First-principles data

rigid-ion Morse (force field) gives cubic SnO2 (space group Pa-3) (uniaxially strained by +1% along [111]) a frequency of the lowest Γ-point optical mode (negative values denote imaginary frequencies) of 127.8 cm⁻¹.
HSE06 gives Fe3Co4Ga (space group P4/mmm) a frequency of the lowest Γ-point optical mode (negative values denote imaginary frequencies) of 167.5 cm⁻¹.
r²SCAN gives WSi2C3 (space group Imm2) (+1.5% uniaxial strain along [001], other dimensions held) a frequency of the lowest Γ-point optical mode (negative values denote imaginary frequencies) of 181.8 cm⁻¹.
MACE-MPA-0 (machine-learned potential) gives CuSc2InN (space group P4/mmm) a frequency of the lowest Γ-point optical mode (negative values denote imaginary frequencies) of 19.07 cm⁻¹.
HSE06 predicts that La2AgIn3 (space group P3m1) (at 1.5 GPa) has a frequency of the lowest Γ-point optical mode (negative values denote imaginary frequencies) of 77.91 cm⁻¹.
PBEsol predicts that Re2CoGa (space group F-43m) has a frequency of the lowest Γ-point optical mode (negative values denote imaginary frequencies) of 147.3 cm⁻¹.
PBEsol predicts that Bi2In2S5O (space group P1) (-1.5% biaxial strain in the (010) plane) has a frequency of the lowest Γ-point optical mode (negative values denote imaginary frequencies) of 43.12 cm⁻¹, a relative permittivity εr (electronic contribution, averaged over directions) of 10.58 and a directionally averaged long-wavelength refractive index of 3.253.
r²SCAN predicts that 3R delafossite YCuO2 (uniaxially strained by +2% along [11-20]) has a frequency of the lowest Γ-point optical mode (negative values denote imaginary frequencies) of 125.3 cm⁻¹, a relative permittivity εr (electronic contribution, averaged over directions) of 4.621 and a directionally averaged long-wavelength refractive index of 2.150.
HSE06 gives ordered Y3Al0.5Ga0.5N (space group Fm-3m) (+4.5% [110]/[001] shear strain) a frequency of the lowest Γ-point optical mode (negative values denote imaginary frequencies) of 47.68 cm⁻¹.
WC predicts that NaLaRuH6 (space group F-43m) has a frequency of the lowest Γ-point optical mode (negative values denote imaginary frequencies) of 158.4 cm⁻¹.
SevenNet-l3i5 (machine-learned potential) gives TaAgCu4 (space group F-43m) a frequency of the lowest Γ-point optical mode (negative values denote imaginary frequencies) of 77.52 cm⁻¹.
PBEsol gives Fe5Ga (space group Cmmm) (+0.8% biaxial strain in the (001) plane) a frequency of the lowest Γ-point optical mode (negative values denote imaginary frequencies) of 91.19 cm⁻¹.